Computed values

| compound | space group | method | result |
|---|---|---|---|
| NaCaVCl6 | No. 163 | r²SCAN+U+rVV10 | highest zero-field quadrupole resonance frequency of the Cl nuclei 9.19 MHz |
| Sr2HfTiO6 | No. 225 | r2SCAN | highest zero-field quadrupole resonance frequency of the O nuclei 0.021 MHz |
| AgCu3Mn4O12 | No. 204 | r²SCAN+U | highest zero-field quadrupole resonance frequency of the O nuclei 1.29 MHz |
| Cs2NaBiCl6 | Fm-3m | r²SCAN+rVV10 | highest zero-field quadrupole resonance frequency of the Cl nuclei 8.62 MHz |